compound  space group  case  method  result
ordered Mg₀.₇₅Zn₀.₂₅O  Pmmm, No. 47  -  PET-OMAD-S (machine-learned potential)  volume 9.5 A^3/atom
c-BN(110)/Sb₂Te₃(0001) junction  -  -  r²SCAN+rVV10  ideal work of separation (W_sep) 0.35 J m-2; shortest nearest-neighbor distance across the interface 3.23 Å; potential step due to the interface dipole 0.23 eV
Nb3SBr6Cl  P3m1  -  r²SCAN+rVV10  electric field gradient Vzz at Nb -9.97 ×10²¹ V/m²; asymmetry parameter of the electric field gradient at Nb 0.02; unsigned quadrupole coupling constant (QCC) of Nb 77.1 MHz; highest nuclear quadrupole resonance frequency of niobium 12.9 MHz; electric field gradient Vzz at S -2.10 ×10²¹ V/m²; asymmetry parameter of the electric field gradient at S 0.00
Mn(SO₄)₂·2H₂O  P-1, No. 2  -  r²SCAN+U+rVV10  E above hull 16 meV atom⁻¹; D_calc 2.83 g/cm3
Y₂AlGe₃  Pnma, No. 62  gap: HSE06, wavelength: 365, period: 100, width: 30, height: 150  PBEsol, with independent particles  real part of the film's complex refractive index at 365 nm 2.86; extinction coefficient κ of the film at a wavelength of 365 nm 3.18
InAl₃N₃P  Pm, No. 6  -  PBEsol  volume 13.6 A^3/atom
La2FePtN  P4/mmm  -  r²SCAN  distance between the nearest iron and nitrogen atoms 1.84 Å; distance between the nearest lanthanum and nitrogen atoms 2.62 Å; distance between the nearest lanthanum and platinum atoms 3.20 Å
In₄GeSb₂Te(001)  I-42m, No. 121  a half-occupied layer of In termination above 2 Sb, from the bulk band edges  r²SCAN+rVV10  E_vac − E_VBM 4.54 eV